DFT results

We ran r2SCAN on monoclinic IrRuSi<sub>2</sub> (P2<sub>1</sub>) and found that its unit cell volume (Z = 2) is 106.2 Å³.
When orthorhombic Al<sub>6</sub>NbTi (Cmmm) is calculated with PET-OMAD-S (machine-learned potential), the unit cell volume is 750.2 Å³ and the number of atoms in the cell is 48.
We ran r2SCAN on beta-NaFeO2-type GaLiSe<sub>2</sub> and found that its unit cell volume (Z = 4) is 375.2 Å³.
When tetragonal CaMnAsBi (I4/mmm) is calculated with PBE, the unit cell volume (16 atoms) is 391.5 Å³.